DFT results

[PBEsol] BaSrAl4O4Se4 [No. 21]: conventional cell volume (28 atoms) = 619.5 Å³, volume per atom = 22.12 Å³
[PBEsol] Hf3Ti3PtAl2 [Amm2]: unit cell volume (Z = 2) = 327.7 Å³, volume per atom = 18.20 Å³
[PBEsol] stannous sulfide (SnS) [No. 194]: cell volume = 95.69 Å³, number of formula units Z = 2
[r2SCAN] ScAlSi2O7 [C2]: unit cell volume = 229.5 Å³, number of formula units Z = 2, volume per atom = 10.43 Å³
[HSE06] In3AlP2Sb2 [No. 156]: unit cell volume = 229.5 Å³, number of formula units Z = 1, volume per atom = 28.68 Å³
[r2SCAN+rVV10] Cs2Bi2MnS5 [No. 62]: unit-cell volume (Z = 4) = 1193 Å³, volume per atom = 29.83 Å³
[PBE] CrMnAs [No. 129]: unit cell volume (Z = 2) = 83.10 Å³
[r2SCAN+rVV10] HgZn2Be7Te10 [No. 115]: volume of the conventional unit cell = 494.4 Å³, number of atoms in the cell = 20